First-principles data

formula & symmetry & functional & result \\
\hline
O₁₃Sr₄W₃ & P-1 & DFT-HSE06 & calculated smallest direct gap 4.19 eV; calculated energy gap including spin-orbit interaction 4.15 eV; theoretical density 5.86 g/cc; decomposition energy (negative if stable) 40 meV atom⁻¹ \\
MnO₆ScW & P4₂nm & DFT-HSE06 & calculated smallest direct gap 2.79 eV; calculated energy gap including spin-orbit interaction 2.75 eV \\